DFT results

compound; symmetry; method; result
YSeF; P4/nmm; SevenNet-0 (machine-learned potential); "volume of the conventional unit cell (Z = 2) 107.9 Å³; volume per atom 17.99 Å³"
orthorhombic PtSi; Pnma; PET-OMAD-S (machine-learned potential); "volume of the conventional unit cell 119.0 Å³; number of formula units Z 4"
AuPd; Pm3̄m; r²SCAN; volume of the conventional unit cell (2 atoms) 32.57 Å³
AlPdPt₂; Fmmm; r²SCAN+SOC; "volume of the conventional unit cell 468.3 Å³; number of formula units Z 8"
Cu₃PtBa₄; Amm2; r²SCAN; "volume of the conventional unit cell 509.1 Å³; number of atoms in the cell 16; volume per atom 31.82 Å³"
ZrGe; Pnma; LDA; "volume of the conventional unit cell 143.0 Å³; number of atoms in the cell 8"
PdAs₂; Pnnm; optB88-vdW; "volume of the conventional unit cell 117.0 Å³; number of atoms in the cell 6"
Re₄EuB₄; P4₂/n; r²SCAN; volume of the conventional unit cell (18 atoms) 233.3 Å³
Zr₆N; P3̄1m; r²SCAN; "volume of the conventional unit cell 145.0 Å³; number of atoms in the cell 7"
Rh₂GdSi₂; I4/mmm; RPBE; volume of the conventional unit cell (10 atoms) 170.0 Å³
SrSe₃; P4̄2₁m; r²SCAN; volume of the conventional unit cell (Z = 2) 210.7 Å³
SnGe; Pm; PBEsol; "volume of the conventional unit cell (12 atoms) 342.0 Å³; volume per atom 28.50 Å³"